Simulation summary

Ag(111)/TaN(10−11) (ε-TaN structure) stack by r2SCAN+rVV10 => work of separation W_sep 2.03 J/m^2, work of adhesion (capped at twice the metal surface energy) 2.03 J/m^2, wetting angle 50.5 °, interface distance d_int 1.88 Å
ScSbSe (space group P4/nmm), dilute As solute by r²SCAN (remark: it replaces Se) => enthalpy of solution at saturation -0.16 eV, solute-induced volume change -0.7 Å³ per solute atom
LiCoAs (space group P4/nmm) by r²SCAN => maximum phonon frequency 361 cm⁻¹, average phonon frequency ⟨ω⟩ 226 cm⁻¹, Debye temperature θD from the average phonon frequency 434 K, largest gap in the phonon spectrum 0 cm⁻¹, zero-point vibrational energy 42.1 meV atom⁻¹, cV(298 K) 0.477 J/(g K)
antimonene monolayer in contact with Ta(111) by r2SCAN+rVV10 with HSE06 band edges (remark: the sheet didn't stay whole; this method failed a lab check: a barrier's change between two contacts, against spectra) => Schottky barrier Φn 1.133 eV, Schottky barrier Φp 0.336 eV